## BaCu2O4 in Pnma
DD-RSH-CAM results
bandgap calculated with the DD-RSH-CAM functional: 4.89 eV